Task: estimate the r²SCAN result for PdAg₄Zn₅ in P4/mmm (remark: metallic, and in good metals electrons carry most of the heat).
Answer: Pugh's ductility index (B/G) 4.68, longitudinal speed of sound 3.95 km/s, speed of sound (transverse waves) 1.61 km/s, mean sound speed 1.83 km/s, T_D 220 K and minimum phonon thermal conductivity 0.65 W m-1 K-1

Q: What does PBEsol+DMFT give for CoSn₂ in I4/mcm?
A: The maximum long-time d-shell magnetic moment in the paramagnetic phase is 0.187 μ_B, the largest instantaneous d-shell magnetic moment is 1.394 μ_B and the quasiparticle mass renormalisation is 1.361.